Simulation summary

RhTlNa$_2$O$_4$ (No. 10) by r²SCAN → field gradient Vzz (Tl) 18.1 ×10²¹ V/m², field gradient's asymmetry (Tl) 0.53, field gradient Vzz (Rh) -4.82 ×10²¹ V/m², field gradient's asymmetry (Rh) 0.21